Simulation summary

| Formula | Theory | Vibrational frequency with the highest IR intensity [cm-1] | Infrared intensity I$_{IR}$ of the strongest IR-active phonon [km/mol] | sum of IR intensities [km/mol] | ω$_{LO}$,max [cm-1] |
|---|---|---|---|---|---|
| δ-Y$_{2}$S$_{3}$ | r2SCAN | 218 | 548 | 2761 | 365 |